r²SCAN gives a neutral N-on-As antisite (N_As) in Ti3CAsN (#164) (48-atom cell) an average outward displacement of the defect's nearest neighbors of -0.092 Å and a maximum host-atom displacement of 0.171 Å.
r²SCAN predicts that Sr3ScZn4 intermetallic (#123) has an EFG tensor eigenvalue Vzz for Sc of 3.32 ×10²¹ V/m², an electric field gradient asymmetry η at the scandium nucleus of 0.00, a magnitude of the Sc quadrupole coupling constant of 17.6 MHz and a position of the highest-frequency peak in the scandium NQR spectrum of 3.78 MHz.
r²SCAN predicts that ZrPd6Ag intermetallic (#123) has a PDOS(EF) of zirconium 4d orbitals per eV per atom of Zr of 0.35, a PDOS(EF) of palladium 4d orbitals per eV per atom of Pd of 0.61 and a PDOS(EF) of silver 4d orbitals per eV per atom of Ag of 0.11.
r2SCAN+U predicts that gallium vanadium oxide (Ga2V4O9) (#15) has a b-axis electron effective mass of 3.1 m_0 and a me* (⊥ ab) of 4.9 m_0.
r²SCAN predicts that Ca2Zn5Al3 intermetallic (#72) has a formation energy from the elements of -0.27 eV atom⁻¹.
SevenNet-l3i5 (machine-learned potential) gives P substituting for Se (next to 4 Mo) in NaMo6Se8 (R-3) (1 in 16) a substitution energy of 0.25 eV.
r2SCAN+rVV10 gives I41/amd ScVO4(100) on I4/mcm TlInTe2(110) a W_sep of 0.296 J/m², a shortest interfacial contact distance of 2.77 Å and an interfacial dipole energy of 0.472 eV.
r²SCAN gives Y4HfIr5 intermetallic (#123) a density of states at the Fermi level with spin-orbit coupling of 0.38 per eV per atom and a cohesion energy calculated with SO coupling of 6.31 eV atom⁻¹.
rVV10 predicts that C5H8Te3 (#15) has a CBM effective mass of 0.77 m_0.
r²SCAN gives ZrVFe intermetallic (#74) a B0 of 121 GPa.
r2SCAN+rVV10 gives I4/mmm In(101) on Fm-3m Al(111) a W_sep of 1.18 J/m², a shortest interfacial contact distance of 2.86 Å and a contact potential difference Φ(In) − Φ(Al) of -0.132 eV.
G0W0+BSE gives calcium niobium oxide (CaNb2O6) (#12) a binding energy of the lowest zero-momentum exciton of 0.964 eV, a first bright exciton energy EX of 4.927 eV and a refractive index n at 589 nm with electron-hole interaction of 2.081. Experimentally, CaNb2O6 (fersmite, Pbcn) has a refractive index of 2.07 (single crystal, least principal value).
r²SCAN gives LaNiRhGa2 intermetallic (#129) a PDOS(EF) of lanthanum 5d orbitals per eV per atom of La of 0.65, a PDOS(EF) of lanthanum 4f orbitals per eV per atom of La of 0.066, a PDOS(EF) of nickel 3d orbitals per eV per atom of Ni of 0.45, a PDOS(EF) of rhodium 4d orbitals per eV per atom of Rh of 0.21, a PDOS(EF) of gallium 4s orbitals per eV per atom of Ga of 0.033 and a PDOS(EF) of gallium 4p orbitals per eV per atom of Ga of 0.38.
r2SCAN+rVV10 with HSE06 band edges gives Pm-3m LaPd3(111) on R-3m B6P(0001) (remark: this method failed a lab check: a barrier's change between two metals on one substrate) a Schottky barrier Φn of 0.839 eV and a Schottky barrier Φp of 2.36 eV.
r²SCAN predicts that strontium gold indium silicide (SrAu7In2Si2) (#12) has a reflectivity at 450 nm of 60 %, a reflectivity at 550 nm of 63 %, a reflectivity at 633 nm of 64 % and a reflectivity at 650 nm of 64 %.
r²SCAN predicts that Os3Rh intermetallic (#187) has a G of 216 GPa and a Young's modulus of elasticity of 545 GPa.
r²SCAN predicts that ReOs2 intermetallic (#63) has a B0 of 420 GPa.
r²SCAN gives V2Fe5SiB2 (#127) a B0 of 292 GPa.
r²SCAN predicts that Bi6MgO4(PO4)4 (#2) has an average QTAIM charge of Bi of 2.05 e, an average QTAIM charge of Mg of 1.79 e, an average QTAIM charge of P of 3.87 e and an average QTAIM charge of O of -1.48 e.
r2SCAN shifted to the HSE06 gap gives silver iridium sulfide (AgIrS2) (#13) a calculated absorption threshold measured from the band-gap energy of 0.21 eV, a direct absorption onset at α = 10 μm⁻¹ of 2.15 eV, an α_direct at λ = 589 nm of 8.5 per μm and a limiting efficiency of a 0.5-micrometre-thick solar cell based on the direct absorption spectrum of 22.7 %.
r²SCAN predicts that zirconium silicide (Zr2Si) (#189) has a calculated density of 5.88 g/cm^3, a cohesion energy of 6.12 eV atom⁻¹ and a total DOS at the Fermi energy of 0.557 per eV per atom. When Zr2Si (C16, I4/mcm) is measured, the density is 6 g/cm³.
r²SCAN gives Pd4Pt3Cu2 intermetallic (#12) a bare intraband plasma frequency ħω_p of 4.40 eV, a minimum unscreened plasma energy over polarizations of 3.60 eV, a plasmonic quality factor −ε1/ε2 at 633 nm of 0.90, a fraction of incident sunlight absorbed by an opaque specimen of 24 %, a light transmittance τv of a 10 nm layer of 21 % and a spectral width of the indefinite-permittivity range of 0.00 eV.
r²SCAN predicts that W2CoCu intermetallic (#25) has a calculated Eg of 0.00 eV.
r2SCAN+rVV10 predicts that rubidium mercury iodide (Rb2HgI4) (#11) has a dNN(Hg–I) of 2.80 Å and a dNN(Rb–I) of 3.65 Å.